Computed values

1. lithium nickel iron oxide (Li5Ni4FeO10) [C2/m, monoclinic]: r2SCAN+U shifted to the HSE06 gap RI (long-wavelength limit) 2.33, optical permittivity ε_opt 5.41, refractive index at a wavelength of 589 nm 2.57, birefringence in the long-wavelength limit 0.444, Δn at 589 nm 0.499, optical absorption edge at 1 μm⁻¹ (direct transitions only) 2.38 eV
2. mercury beryllium selenide (HgBeSe2) [Pna21, orthorhombic]: r2SCAN shifted to the HSE06 gap RI (long-wavelength limit) 2.71, optical permittivity ε_opt 7.36, refractive index at a wavelength of 589 nm 3.10, birefringence in the long-wavelength limit 0.131, Δn at 589 nm 0.238, optical absorption edge at 1 μm⁻¹ (direct transitions only) 1.99 eV
3. cesium rubidium calcium chloride (Cs3Rb3CaCl8) [R-3m, rhombohedral]: r2SCAN+rVV10 shifted to the HSE06 gap RI (long-wavelength limit) 1.54, optical permittivity ε_opt 2.37, refractive index at a wavelength of 589 nm 1.56, birefringence in the long-wavelength limit 0.005, Δn at 589 nm 0.006, Abbe number 49
4. barium platinum zirconium oxide (Ba2PtZrO6) [Fm-3m, cubic]: r2SCAN shifted to the HSE06 gap RI (long-wavelength limit) 2.22, optical permittivity ε_opt 4.92, refractive index at a wavelength of 589 nm 2.28, Abbe number 26, optical absorption edge at 1 μm⁻¹ (direct transitions only) 3.77 eV, calculated onset energy in excess of the band gap E_g 0.45 eV
5. CaZn2Br6·6H2O [C2/m, monoclinic]: r2SCAN+rVV10 shifted to the HSE06 gap RI (long-wavelength limit) 1.69, optical permittivity ε_opt 2.85, refractive index at a wavelength of 589 nm 1.72, birefringence in the long-wavelength limit 0.038, Δn at 589 nm 0.040, Abbe number 36
6. tantalum vanadium oxide (TaVO5) [P21/c, monoclinic]: r2SCAN shifted to the HSE06 gap RI (long-wavelength limit) 2.04, optical permittivity ε_opt 4.17, refractive index at a wavelength of 589 nm 2.12, birefringence in the long-wavelength limit 0.018, Δn at 589 nm 0.018, Abbe number 17
7. Sr(OH)2 [Pnma]: r2SCAN shifted to the HSE06 gap RI (long-wavelength limit) 1.60, optical permittivity ε_opt 2.56, refractive index at a wavelength of 589 nm 1.61, birefringence in the long-wavelength limit 0.014, Δn at 589 nm 0.016, Abbe number 60; vs measured: refractive index 1.61 (at 589 nm, greatest principal value)
8. potassium cerium selenide (K2CeSe3) [C2/m, monoclinic]: r2SCAN+rVV10 shifted to the HSE06 gap RI (long-wavelength limit) 2.37, optical permittivity ε_opt 5.64, refractive index at a wavelength of 589 nm 3.08, birefringence in the long-wavelength limit 0.206, Δn at 589 nm 0.695, optical absorption edge at 1 μm⁻¹ (direct transitions only) 2.15 eV
9. Na2PuSbTe4 [P2/m]: r2SCAN+rVV10 shifted to the HSE06 gap RI (long-wavelength limit) 3.07, optical permittivity ε_opt 9.40, refractive index at a wavelength of 589 nm 3.74, birefringence in the long-wavelength limit 0.393, Δn at 589 nm 0.928, optical absorption edge at 1 μm⁻¹ (direct transitions only) 1.93 eV
10. N-niobium(V) oxide: r2SCAN shifted to the HSE06 gap RI (long-wavelength limit) 2.16, optical permittivity ε_opt 4.65, refractive index at a wavelength of 589 nm 2.23, birefringence in the long-wavelength limit 0.029, Δn at 589 nm 0.043, Abbe number 21; vs measured: Nb2O5 (B, C2/c): refractive index 2.64 (at 632.8 nm)
11. erbium stannate pyrochlore: r2SCAN shifted to the HSE06 gap (remark: 4f levels left out) RI (long-wavelength limit) 1.94, optical permittivity ε_opt 3.75, refractive index at a wavelength of 589 nm 1.97, Abbe number 43, optical absorption edge at 1 μm⁻¹ (direct transitions only) 5.14 eV, calculated onset energy in excess of the band gap E_g 0.62 eV
12. potassium calcium neptunium fluoride (K2CaNpF8) [I-4m2, tetragonal]: r2SCAN shifted to the HSE06 gap RI (long-wavelength limit) 1.49, optical permittivity ε_opt 2.21, refractive index at a wavelength of 589 nm 1.49, birefringence in the long-wavelength limit 0.001, Δn at 589 nm 0.001, Abbe number 83
13. strontium thorium phosphide (SrThP2) [R-3m, rhombohedral]: r2SCAN+rVV10 shifted to the HSE06 gap RI (long-wavelength limit) 3.26, optical permittivity ε_opt 10.6, refractive index at a wavelength of 589 nm 3.34, birefringence in the long-wavelength limit 0.244, Δn at 589 nm 0.434, optical absorption edge at 1 μm⁻¹ (direct transitions only) 1.21 eV
14. Fr2NpCl6 [P-3m1]: r2SCAN+rVV10 shifted to the HSE06 gap RI (long-wavelength limit) 1.74, optical permittivity ε_opt 3.04, refractive index at a wavelength of 589 nm 1.77, birefringence in the long-wavelength limit 0.018, Δn at 589 nm 0.019, Abbe number 40
15. bismuth titanium oxide (Bi2TiO5) [C2/c, monoclinic]: r2SCAN shifted to the HSE06 gap RI (long-wavelength limit) 2.21, optical permittivity ε_opt 4.87, refractive index at a wavelength of 589 nm 2.29, birefringence in the long-wavelength limit 0.022, Δn at 589 nm 0.027, Abbe number 21
16. C6H9N3O5S [Cc, monoclinic]: r2SCAN+rVV10 shifted to the HSE06 gap RI (long-wavelength limit) 1.69, optical permittivity ε_opt 2.87, refractive index at a wavelength of 589 nm 1.72, birefringence in the long-wavelength limit 0.197, Δn at 589 nm 0.216, Abbe number 33
17. strontium chromium ruthenium oxide (Sr8Cr3RuO16) [I422, tetragonal]: r2SCAN+U shifted to the HSE06 gap RI (long-wavelength limit) 2.25, optical permittivity ε_opt 5.06, refractive index at a wavelength of 589 nm 2.54, birefringence in the long-wavelength limit 0.097, Δn at 589 nm 0.255, optical absorption edge at 1 μm⁻¹ (direct transitions only) 2.05 eV
18. rubidium magnesium protactinium selenide (Rb2MgPa2Se6) [C2/m, monoclinic]: r2SCAN+rVV10 shifted to the HSE06 gap RI (long-wavelength limit) 2.15, optical permittivity ε_opt 4.61, refractive index at a wavelength of 589 nm 2.26, birefringence in the long-wavelength limit 0.157, Δn at 589 nm 0.222, optical absorption edge at 1 μm⁻¹ (direct transitions only) 2.31 eV
19. Y2Te3 [R-3]: r2SCAN shifted to the HSE06 gap + SOC RI (long-wavelength limit) 2.81, optical permittivity ε_opt 7.88, refractive index at a wavelength of 589 nm 3.54, birefringence in the long-wavelength limit 0.031, Δn at 589 nm 0.024, optical absorption edge at 1 μm⁻¹ (direct transitions only) 1.69 eV
20. Li2CeMgSe4 [P2/m]: r2SCAN shifted to the HSE06 gap RI (long-wavelength limit) 2.66, optical permittivity ε_opt 7.07, refractive index at a wavelength of 589 nm 3.23, birefringence in the long-wavelength limit 0.206, Δn at 589 nm 0.465, optical absorption edge at 1 μm⁻¹ (direct transitions only) 1.84 eV
21. F2K3Np2O5 [I4/mmm, tetragonal]: r2SCAN shifted to the HSE06 gap RI (long-wavelength limit) 1.89, optical permittivity ε_opt 3.56, refractive index at a wavelength of 589 nm 2.01, birefringence in the long-wavelength limit 0.200, Δn at 589 nm 0.280, optical absorption edge at 1 μm⁻¹ (direct transitions only) 2.69 eV
22. CmCoH6 [R-3m, rhombohedral]: r2SCAN shifted to the HSE06 gap RI (long-wavelength limit) 2.63, optical permittivity ε_opt 6.93, refractive index at a wavelength of 589 nm 2.84, birefringence in the long-wavelength limit 0.076, Δn at 589 nm 0.120, optical absorption edge at 1 μm⁻¹ (direct transitions only) 2.87 eV
23. Ra2MnTaO6 [I4/mmm]: r2SCAN+U shifted to the HSE06 gap RI (long-wavelength limit) 2.15, optical permittivity ε_opt 4.61, refractive index at a wavelength of 589 nm 2.22, birefringence in the long-wavelength limit 0.136, Δn at 589 nm 0.179, Abbe number 19
24. As4Co3O16Zn3 [P21/c, monoclinic]: r2SCAN+U shifted to the HSE06 gap RI (long-wavelength limit) 1.83, optical permittivity ε_opt 3.37, refractive index at a wavelength of 589 nm 1.87, birefringence in the long-wavelength limit 0.040, Δn at 589 nm 0.043, Abbe number 35
25. BaH2I [Amm2, orthorhombic]: r2SCAN+rVV10 shifted to the HSE06 gap RI (long-wavelength limit) 1.92, optical permittivity ε_opt 3.68, refractive index at a wavelength of 589 nm 1.97, birefringence in the long-wavelength limit 0.063, Δn at 589 nm 0.064, Abbe number 23
26. CsPuSnCl6 [C2]: r2SCAN+rVV10 shifted to the HSE06 gap RI (long-wavelength limit) 1.68, optical permittivity ε_opt 2.83, refractive index at a wavelength of 589 nm 1.71, birefringence in the long-wavelength limit 0.047, Δn at 589 nm 0.052, Abbe number 38
27. lithium protactinium sulfide (Li4PaS4) [C2/m, monoclinic]: r2SCAN shifted to the HSE06 gap RI (long-wavelength limit) 1.95, optical permittivity ε_opt 3.81, refractive index at a wavelength of 589 nm 2.01, birefringence in the long-wavelength limit 0.106, Δn at 589 nm 0.128, optical absorption edge at 1 μm⁻¹ (direct transitions only) 2.79 eV
28. NaNpMo2O8 [I-4]: r2SCAN shifted to the HSE06 gap RI (long-wavelength limit) 2.35, optical permittivity ε_opt 5.50, refractive index at a wavelength of 589 nm 2.56, birefringence in the long-wavelength limit 0.134, Δn at 589 nm 1.015, optical absorption edge at 1 μm⁻¹ (direct transitions only) 1.73 eV
29. potassium gold chloride (KAuCl2) [R-3m, rhombohedral]: r2SCAN+rVV10 shifted to the HSE06 gap RI (long-wavelength limit) 1.84, optical permittivity ε_opt 3.40, refractive index at a wavelength of 589 nm 1.88, birefringence in the long-wavelength limit 0.227, Δn at 589 nm 0.241, Abbe number 35
30. rubidium zinc bismuth hydride (Rb2ZnBiH) [P21/m, monoclinic]: r2SCAN+rVV10 shifted to the HSE06 gap RI (long-wavelength limit) 2.59, optical permittivity ε_opt 6.71, refractive index at a wavelength of 589 nm 3.33, birefringence in the long-wavelength limit 0.795, Δn at 589 nm 1.346, optical absorption edge at 1 μm⁻¹ (direct transitions only) 1.72 eV
31. lithium trisilicate (Li2Si3O7) [Pbcm, orthorhombic]: r2SCAN shifted to the HSE06 gap RI (long-wavelength limit) 1.52, optical permittivity ε_opt 2.31, refractive index at a wavelength of 589 nm 1.53, birefringence in the long-wavelength limit 0.000, Δn at 589 nm 0.000, Abbe number 84
32. Na10SrSn12 intermetallic [I-43m, cubic]: r2SCAN shifted to the HSE06 gap RI (long-wavelength limit) 3.84, optical permittivity ε_opt 14.8, refractive index at a wavelength of 589 nm 4.91, optical absorption edge at 1 μm⁻¹ (direct transitions only) 1.05 eV, calculated onset energy in excess of the band gap E_g 0.03 eV, optical absorption edge at 10 μm⁻¹ (direct transitions only) 1.33 eV